When In₄TiAlAs₅P in Cm, No. 8 is calculated with PET-OMat-S (machine-learned potential), the volume of the unit cell is 653.8 Å³, the number of formula units Z is 2 and the volume per atom is 27.24 Å³. When CsMnSe2 in C2/c is calculated with r2SCAN+rVV10, the unit-cell volume (16 atoms) is 514.4 Å³. We ran PET-OMat-S (machine-learned potential) on Nb₂PtNi in I4/mmm, No. 139 and found that its unit cell volume (Z = 2) is 124.0 Å³. We ran r2SCAN+rVV10 on K₃In₂Sb₃ in Cmcm, No. 63 and found that its cell volume (32 atoms) is 1097 Å³. We ran LDA on Li2TaNbO6 in R-3 and found that its conventional cell volume (hexagonal axes, 30 atoms) is 308.6 Å³ and its volume per atom is 10.29 Å³. When HfNb3Mo2 in P4/mmm is calculated with r2SCAN, the volume of the unit cell is 106.4 Å³, the number of atoms in the cell is 6 and the volume per atom is 17.74 Å³. We ran r2SCAN on Fe₂PdNi in I4/mmm, No. 139 and found that its unit cell volume (8 atoms) is 99.69 Å³ and its volume per atom is 12.46 Å³. When Pu₅AgHg₂ in P2/m, No. 10 is calculated with r2SCAN, the cell volume is 211.8 Å³, the number of atoms in the cell is 8 and the volume per atom is 26.47 Å³. When Pd₂InCu₃ in P4/mmm, No. 123 is calculated with PET-OMat-S (machine-learned potential), the volume of the unit cell (6 atoms) is 88.04 Å³. We ran PBE on Fe3Co2Pt in Imma and found that its cell volume (Z = 4) is 297.3 Å³ and its volume per atom is 12.39 Å³. We ran r2SCAN on rock-salt PbTe in Fm3̄m, No. 225 and found that its unit cell volume is 279.3 Å³ and its number of formula units Z is 4. We ran PBEsol on ZrTi₃Si₈ in Pmm2, No. 25 and found that its cell volume is 174.2 Å³ and its number of atoms in the cell is 12. We ran r2SCAN on HfZr2Ni4Bi2Sb2 in I-42m and found that its cell volume (22 atoms) is 453.6 Å³ and its volume per atom is 20.62 Å³. When Nb₅Mn in P4/mmm, No. 123 is calculated with optB88-vdW, the unit cell volume (Z = 1) is 100.7 Å³. We ran r2SCAN on Ag₃AuC₄N₄S₄ in P1, No. 1 and found that its unit cell volume is 294.2 Å³ and its number of atoms in the cell is 16. We ran MACE-MPA-0 (machine-learned potential) on Y₂Al₃Si₂ in C2/m, No. 12 and found that its cell volume V (Z = 2) is 267.2 Å³.